Computed values

Task: estimate the HSE03 result for FeN (I4/mmm).
Answer: total spin moment per formula unit 0.00 μB

Q: What does HSE give for BaSrMgO3 (C2/c)?
A: The total spin moment per formula unit is 0.00 μB.

Task: estimate the r²SCAN result for KBaCeBiO6 (F-43m).
Answer: total spin moment per formula unit 0.00 μB

Task: estimate the r²SCAN result for HoTi2Ga4 (I4/mmm) (remark: 4f moments left out).
Answer: total spin moment per formula unit 0.00 μB

Task: estimate the r2SCAN+rVV10 result for Li3LaBi2 (P-3m1).
Answer: total spin moment per formula unit 0.00 μB

Q: What does r²SCAN give for Na2UO4 (Pccn)?
A: The total spin moment per formula unit is 0.00 μB.

Task: estimate the GGA-PBEsol result for LiErNiSn (F-43m) (remark: another spin order may be lower).
Answer: total spin moment per formula unit 2.84 μB

Q: What does OFR2 give for MnOsSi2 (P21) (remark: another spin order may be lower)?
A: The total spin moment per formula unit is 2.38 μB.

Task: estimate the WC result for Ni2Cu (P-3m1).
Answer: total spin moment per formula unit 0.93 μB

Task: estimate the r²SCAN result for MnSe (P63/mmc).
Answer: total spin moment per formula unit 0.00 μB

Task: estimate the r2SCAN+U result for Li2Ni5MnO8 (P42/mmc).
Answer: total spin moment per formula unit 0.00 μB

Q: What does rev-vdW-DF2 give for Cr2PdTe6 (P-31m) (remark: other calculations of this phase find no net moment)?
A: The total spin moment per formula unit is 5.04 μB.

Task: estimate the r2SCAN+rVV10 result for CsLaF4 (P4mm).
Answer: total spin moment per formula unit 0.00 μB

Q: What does GGA-PBEsol give for Ti4In2CN (P-3m1)?
A: The total spin moment per formula unit is 0.00 μB.

Task: estimate the GAM result for CeSeCl (P4/nmm) (remark: another spin order may be lower).
Answer: total spin moment per formula unit 1.00 μB

Task: estimate the r²SCAN result for Y4ScZn (P4/mmm).
Answer: total spin moment per formula unit 0.00 μB

Q: What does HSE give for HfZnGeO (P4/nmm)?
A: The total spin moment per formula unit is 0.00 μB.

Task: estimate the r2SCAN+rVV10 result for KTa2S4 (P2/m).
Answer: total spin moment per formula unit 0.00 μB

Task: estimate the GGA-PBEsol result for Y2Mn3RuSi4 (P-4m2).
Answer: total spin moment per formula unit 5.84 μB

Q: What does r2SCAN+U+rVV10 give for NiGeO3 (R-3)?
A: The total spin moment per formula unit is 0.00 μB.

Task: estimate the r2SCAN+rVV10 result for SrGa3Ge (I4mm).
Answer: total spin moment per formula unit 0.00 μB

Task: estimate the r²SCAN result for Mg3IrAl5 (P-62m).
Answer: total spin moment per formula unit 0.00 μB

Task: estimate the HSE result for SrHgO2 (P63/mmc).
Answer: total spin moment per formula unit 0.00 μB

Task: estimate the r²SCAN result for KBaVO4 (Pnma).
Answer: total spin moment per formula unit 0.00 μB